Simulation summary

compound, space group, system, functional, remark, result
MgGaInSe2Te2, "C2, no. 5", -, r2SCAN+rVV10, -, heat of formation -0.74 eV/atom
scandium zirconium nitride Sc2ZrN3, "Immm, no. 71", -, DFT-PBEsol, -, room-temperature resistivity 10.4 μΩ-cm
CrMoSiO6, "P42nm, no. 102", at 600 K, r2SCAN+U, -, intragrain lattice thermal conductivity along a for a grain size of 100 nm 8.5 W m-1 K-1; lattice thermal conductivity along the b axis within a single 100 nm grain 8.5 W m-1 K-1; phonon thermal conductivity in the c direction inside one 100 nm grain 7.9 W m-1 K-1
RbFeBP2O8(OH), P21/c, -, r2SCAN+U, -, energy above the ground-state hull 0.0 meV/atom; mass density 3.19 g/cm3
potassium lutetium oxide KLuO2, "R-3m, no. 166", at 300 K, DFT-r2SCAN, -, median speed of the phonons responsible for heat conduction along the easiest heat-flow direction 2.3 km/s; median lifetime of heat-carrying phonons along the direction of highest thermal conductivity 9.6 ps
Sc-In-Bi compound Sc5In2Bi2, "Cmce, no. 64", -, r2SCAN+rVV10, -, electronic density of states at the Fermi level N(EF) 0.55 per eV per atom
cubic ScAl3(100)/cubic MgO(100) stack, -, -, r2SCAN+rVV10, -, smallest cross-interface atomic separation 2.16 Å; interface dipole potential 3.31 eV
Aurivillius-phase strontium bismuth tantalum oxide, "Cmc21, no. 36", point defect Sn_Bi, r2SCAN with HSE06 band edges, -, "zero-phonon line for hole capture in charge state -1 2.23 eV; dFC (hole capture, initial charge state -1) 1.18 eV; average phonon energy for hole capture in charge state -1 43 meV; lower-bound estimate of the Huang–Rhys parameter S for hole trapping in charge state -1 27.4; ΔEb (classical, nonradiative hole capture, q = -1) 0.24 eV; emission peak energy for radiative hole capture in charge state -1 1.06 eV"
In-Zr-Ti compound In2ZrTi, "P4mm, no. 99", -, PET-OMAD-S (machine-learned potential), -, volume per atom 21.2 Å3/atom
La-Cu-Ag compound LaCuAg, "C2/m, no. 12", -, DFT-r2SCAN, -, intraband plasma frequency 3.75 eV; root-mean-square Fermi velocity 4.32 ×10⁵ m/s; interconnect figure of merit ρλ 16.2 ×10⁻¹⁶ Ω m²; min. plasma freq. 2.92 eV; Drude plasma energy (maximum over directions) 4.53 eV; resistivity × MFP along the best axis 11.5 ×10⁻¹⁶ Ω m²
barium iridium oxide Ba4Ir2O9, "P-3m1, no. 164", "(0001) slab, Ba-terminated, with BaO3 beneath", DFT-r2SCAN, -, workfunction 2.02 eV
tantalum niobium vanadium selenide TaNb2VSe8, "R3m, no. 160", -, r2SCAN+rVV10, -, d ln μ/d ln V of the magnetic moment μ 0.71; K 35.3 GPa
lanthanum platinum antimonide LaPtSb, "F-43m, no. 216", -, r2SCAN+rVV10, -, Pugh's ductility index (B/G) 3.18; longitudinal wave speed cL 3.77 km/s; speed of sound (transverse waves) 1.77 km/s; average elastic wave velocity vm 2.00 km/s; TD 200 K; minimum lattice thermal conductivity 0.46 W m-1 K-1
MgSO4·H2O, C2/c, electrons, HSE06 + SOC, -, peak τ-scaled power factor σS²/τ at 300 K 3.0 ×10¹⁰ W/(m K² s); peak τ-scaled power factor σS²/τ at 600 K 8.3 ×10¹⁰ W/(m K² s); peak τ-scaled power factor σS²/τ at 900 K 15 ×10¹⁰ W/(m K² s)
W-Rh-Pd compound WRhPd6, "P4/mmm, no. 123", -, DFT (LDA), -, density of states within about 0.4 eV of the Fermi energy 1.121 states/eV per atom
calcium copper silver silicide CaCuAgSi2, "I-4m2, no. 119", -, DFT-r2SCAN, "metallic, and in good metals electrons carry most of the heat", electronic thermal conductivity from the Wiedemann–Franz law at 300 K 84 W m-1 K-1; Pugh's ductility index (B/G) 1.80; longitudinal wave speed cL 5.63 km/s; speed of sound (transverse waves) 3.18 km/s; average elastic wave velocity vm 3.54 km/s; TD 405 K; minimum lattice thermal conductivity 0.99 W m-1 K-1
C14H28CoN2O12, "P-1, no. 2", "(100) slab, H-terminated, with C beneath", r2SCAN+U+rVV10, -, surface formation energy 0.62 J/m2
"hexagonal Ti(0001)/cubic ZnS(111)A stack, coincidence cell 2", -, -, r2SCAN+rVV10, this method failed a lab check: work of separation, work of separation (WoS) 2.63 J/m2
Al-V-W compound AlVW, "P3m1, no. 156", -, DFT-r2SCAN, -, density of states within about 0.2 eV of the Fermi energy 0.346 states/eV per atom; average Fermi velocity 4.261 10⁵ m/s; directionally averaged bare plasma frequency 3.781 eV; basal-plane Drude plasma energy ħω_p 4.026 eV; Drude plasma energy ħω_p along the c axis 3.236 eV; directionally averaged resistivity–mean free path product 18.14 10⁻¹⁶ Ω m²
LuScSiO5, "C2/c, no. 15", -, DFT-r2SCAN, -, G-modulus 74 GPa; Young's modulus of elasticity 185 GPa
Cd5SeS4, "R3m, no. 160", "point defect Tb_Cd, site 3a at 0 0 0.8", r2SCAN+rVV10 with HSE06 band edges, further charges may be stable; 4f levels left out, E(+1/0) - E_VBM 1.69 eV; E_CBM - E(+1/0) 0.02 eV
Pt-Ni compound PtNi3, "R-3m, no. 166", "(10-10) slab, 6.0 Å film", DFT-PBEsol, -, net spin moment 0.63 Bohr magnetons per atom
Ba-Ni-Au compound BaNi4Au8, "I4/mmm, no. 139", -, DFT-r2SCAN, -, Ba 5d partial density of states at the Fermi level per eV per Ba atom 0.22; Ni 3d partial density of states at the Fermi level per eV per Ni atom 1.01; Au 5d partial density of states at the Fermi level per eV per Au atom 0.098
C5H6ClNO5, P-1, -, r2SCAN + SOC, -, hole-band spin splitting 0.00 meV; valence-band spin-splitting strength αv 0.00 eV Å; spin-orbit-induced spin splitting in the conduction band 0.00 meV; spin-splitting coefficient αCB 0.00 eV Å
indium selenide InSe3, "P1, no. 1", -, r2SCAN + SOC, "The undoped crystal's own electrons and holes change the coefficient by 10 μV/K or more up to 10¹⁹ per cm³ at 900 K, and the second set's often at heavier doping and lower temperature too. Those values, of which some even have their sign reversed, hang on the gap, and on giving electrons and holes the same relaxation time. r2SCAN usually makes a gap too narrow. HSE06 gives these bands a gap of 1.38 eV", Seebeck coefficient along the most conductive principal axis at 600 K without doping -757 uV/K; Seebeck coefficient along the most conductive principal axis at 900 K without doping -544 uV/K; intrinsic S at T = 600 K along the principal axis with the second-largest σ -44 uV/K; intrinsic S at T = 900 K along the principal axis with the second-largest σ 11 uV/K; undoped Seebeck coefficient along the third-best conducting direction at 600 K -630 uV/K; undoped Seebeck coefficient along the third-best conducting direction at 900 K -482 uV/K
Yb2O2(CN2), "P-3m1, no. 164", at 600 K, DFT-r2SCAN, -, force from third-order IFCs as % of that from second-order IFCs at classical thermal displacements 22; percent 4-phonon contribution to τ⁻¹ of heat-carrying phonons 21; wave-like tunneling share of κL in percent 10
cubic Ca3BiN(110)/orthorhombic Sr3SiO(100) heterojunction, -, -, r2SCAN+rVV10 with HSE06 band edges, -, conduction-band offset (Ca3BiN minus Sr3SiO) 0.04 eV
SnSbO4, "Cmmm, no. 65", -, DFT-r2SCAN, -, rate of change of the band gap with pressure 9.0 meV/GPa; calculated derivative of the band gap with respect to ln V -1.64 eV; calculated aV (lowest direct gap) -2.63 eV; K 182 GPa
Sr3SbN, "P63/mmc, no. 194", -, r2SCAN+rVV10, -, heat of formation -1.16 eV/atom
P4mm BaTiO3(100) on P63/mmc CuAlO2(10-10), -, -, r2SCAN+rVV10 with HSE06 band edges, -, valence-band offset (BaTiO3 minus CuAlO2) -1.63 eV; conduction-band offset (BaTiO3 minus CuAlO2) -1.85 eV
aluminum titanium vanadium oxide AlTiVO6, "P42nm, no. 102", -, r2SCAN shifted to the HSE06 gap, -, "calculated energy difference ΔE (absorption onset minus band gap) 0.36 eV; E_onset (direct absorption, α = 10/μm) 3.06 eV; direct optical absorption coefficient α at λ = 589 nm 0.00 per μm; maximum theoretical PV efficiency for a 0.5-micrometer-thick absorber (direct absorption only) 8.9 %"
cesium arsenide Cs4As3, "Cmcm, no. 63", -, DFT-HSE06, -, calculated minimum direct band gap 0.79 eV